At the DFT-r2SCAN level, BaSrCu2S3 [C2/m] shows a unit cell volume of 628.0 Å³ and a number of formula units Z of 4.